PBEsol predicts that KLiCdSe2 (#12) has a cell volume of 545.3 Å³ and a number of atoms in the cell of 20.